First-principles data

Compound, Space group, Theory, Formation energy [eV/atom]
Al7Co9, Pm-3m, r2SCAN, -0.44